Simulation summary

We ran HISS on orthorhombic lanthanum copper germanide (La$_{4}$Cu$_{3}$Ge) (Pmm2) (+2.4% (001) biaxial strain, out-of-plane dimension fixed) and found that its calculated band-gap energy is 0.00 eV. When monoclinic potassium barium uranium iodide (K$_{2}$BaUI$_{8}$) (P2/m) is calculated with r2SCAN+U, the E_above_hull is 76 meV per atom and the crystal density is 3.94 g/cm^3. When orthorhombic TiCuIn intermetallic (Cmcm) is calculated with r2SCAN, the stiffness matrix element C$_{11}$ is 184 GPa, the stiffness matrix element C$_{12}$ is 90.7 GPa, the stiffness matrix element C$_{13}$ is 47.9 GPa, the stiffness matrix element C$_{22}$ is 148 GPa, the stiffness matrix element C$_{23}$ is 95.1 GPa and the stiffness matrix element C$_{33}$ is 186 GPa. When trigonal NiAgB$_{2}$F$_{8}$ (P$\bar{3}$m1) is calculated with r2SCAN, the atomic volume is 13.3 Å³/atom. When tetragonal LaAu$_{3}$Zn$_{4}$ intermetallic (P4/mmm) is calculated with r2SCAN (remark: elastically unstable), the stiffness matrix element C$_{11}$ is 91.6 GPa, the stiffness matrix element C$_{12}$ is 96.4 GPa, the stiffness matrix element C$_{13}$ is 89.7 GPa, the stiffness matrix element C$_{33}$ is 115 GPa, the stiffness matrix element C$_{44}$ is 17.4 GPa and the stiffness matrix element C$_{66}$ is 5.4 GPa. When rhombohedral sodium aluminum lead oxide (NaAlPb$_{2}$O$_{6}$) (R3) (keeping the NaFePb$_{2}$O$_{6}$ lattice) is calculated with HSE06, the calculated band-gap energy is 1.11 eV. We ran r2SCAN on monoclinic Co$_{2}$Ni$_{2}$Pt intermetallic (C2/m) and found that its CIE 1976 lightness is 85, its redness (a*) is -1, its CIELAB b* (+ yellow, − blue) is 1 and its chroma C* is 1. When orthorhombic Sr$_{2}$CuIn$_{3}$ intermetallic (Fmmm) is calculated with r2SCAN, the DOS at E$_{F}$ is 0.51 per eV per atom. When the filled skutterudite UFe₄P₁₂ (310) surface (P termination above 2 P, 2 Fe (out of UFe₂), 2 P, P and P, from the bulk band edges) is calculated with r2SCAN, the CBM depth below vacuum is 4.77 eV. We ran r2SCAN on tetragonal zirconium silicide (Zr$_{3}$Si) (I4/mmm) and found that its unscreened intraband plasma energy is 4.23 eV, its lowest unscreened intraband plasma energy over electric-field directions is 3.52 eV, its lowest-energy plasmon is 16.58 eV, its plasmonic figure of merit −ε′/ε″ at 633 nm is 0.10, its absorptance averaged over the solar spectrum in the opaque limit is 39 % and its light transmittance τ$_{v}$ of a 10 nm layer is 22 %. When orthorhombic zinc lead phosphide (ZnPbP$_{14}$) (Pnma) is calculated with r2SCAN, the E_above_hull is 0.0 meV per atom, the atomisation energy per atom is 3.34 eV per atom, the crystal density is 3.42 g/cm^3 and the ΔH$_{f}$ (incl. SOC) is -0.100 eV per atom. When tetragonal CaYON (P4/mmm) is calculated with r2SCAN, the magnitude of e²qQ/h at the N site is 0.279 MHz and the highest nuclear quadrupole resonance frequency of nitrogen is 0.210 MHz. We ran r2SCAN on the gallium-nitrogen pair (Ga$_{\mathrm{Ge}}$–N$_{\mathrm{O}}$) in tetragonal germania (remark: Ga_Ge–N_O(+3) has rearranged away from the named sites; the host may rearrange around N_O(+4)) and found that its binding energy E$_{b}$ ((Ga$_{\mathrm{Ge}}$–N$_{\mathrm{O}}$)[3+] from Ga$_{\mathrm{Ge}}$[-] + N$_{\mathrm{O}}$[4+], > 0 is attractive) is 2.82 eV. When tetragonal LaRuGeN (P4/nmm) is calculated with r2SCAN (remark: metallic, and in good metals electrons carry most of the heat), the carrier thermal conductivity LσT at 300 K calculated with PBEsol is 16 W/(m·K), the K/G is 2.49, the compressional wave velocity is 5.31 km s⁻¹, the shear wave velocity is 2.72 km s⁻¹, the v$_{m}$ is 3.05 km s⁻¹, the θ$_{D}$ is 350 K and the minimum lattice thermal conductivity is 0.89 W/(m·K). When orthorhombic Ti$_{4}$PdAg intermetallic (Cmmm) is calculated with SevenNet-0 (machine-learned potential), the ΔE$_{f}$ is -0.29 eV per atom. When fluorine replacing selenium in trigonal ordered MoSe$_{1.5}$S$_{0.5}$ (P3m1) (Wyckoff 1a (0, 0, 0.62), at the chemical potential limit that most favors the defect) is calculated with r2SCAN+rVV10 with HSE06 band edges, the defect formation energy at the valence band maximum (q = +1) is 0.69 eV, the defect formation energy at the valence band maximum (q = 0) is 1.45 eV and the defect formation energy at the valence band maximum (q = -1) is 2.88 eV.